{"formula": "V₂OH₂F₂", "sg": "C2/c", "xc": "HISS", "remark": "another spin order may be lower", "total magnetization per formula unit [μ_B]": 4.00}
{"formula": "B₃S₄I", "sg": "P3₁21", "xc": "r2SCAN", "total magnetization per formula unit [μ_B]": 0.00}
{"formula": "Cs2PtH4", "sg": "P42/mnm", "xc": "r2SCAN+rVV10", "total magnetization per formula unit [μ_B]": 0.00}
{"formula": "Sr₂CuSi", "sg": "R3m", "xc": "r2SCAN+rVV10", "total magnetization per formula unit [μ_B]": 0.00}